DFT results

* Au4 Ca1 Sn1 Zn2 in R-3m: r2SCAN ΔEf -0.3 eV/atom
* Co1 Ni2 Pd3 Ti6 in Cmmm: r2SCAN ΔEf -0.4 eV/atom
* Li2AuSn2 in I41/amd: BEEF-vdW (remark: doubtful: it includes the strain energy of another functional's geometry) ΔEf -0.4 eV/atom
* Ge1 Ni3 Si2 Ti3 in P-62m: LDA (remark: doubtful: it includes the strain energy of another functional's geometry) ΔEf -0.8 eV/atom